According to r²SCAN+U, Li2CrV(P2O7)2 [P1] has a computed least direct gap of 1.81 eV.
At the HSE06 hybrid DFT level, Sb2OF8 [P2/c, no. 13] shows a computed least direct gap of 4.65 eV, a computed band gap with spin-orbit coupling of 4.66 eV and a computed least direct gap with spin-orbit coupling of 4.66 eV.
According to HSE06 hybrid DFT, K2Ag4S3 [C2/m, no. 12] has a computed least direct gap of 0.96 eV and a density of 4.78 g/cm³.
At the r²SCAN+U level, Na4VO4 [P-1, no. 2] shows a computed least direct gap of 1.00 eV.
At the HSE06 hybrid DFT level, orthorhombic barium cerium oxide [Pnma, no. 62] shows a computed least direct gap of 4.18 eV, a density of 6.39 g/cm³ and an energy above competing phases of -39 meV/atom. In experiments on BaCeO3 (Pnma), the optical gap is 3.1 eV (powder, onset of absorption edge, air-annealed, optical transmission) and the density is 6.355 g/cm³ (perovskite type, X-ray cell volume).
According to HSE06 hybrid DFT, K2Pb2Ge2O7 [P-3] has a computed least direct gap of 4.38 eV and a computed band gap with spin-orbit coupling of 4.05 eV.
At the HSE06 hybrid DFT level, InCr5S8 [P1] shows a computed least direct gap of 1.75 eV.
According to HSE06 hybrid DFT, C10H8Cl2N2O2 [Cc, no. 9] has a computed least direct gap of 4.40 eV and a computed band gap with spin-orbit coupling of 4.38 eV.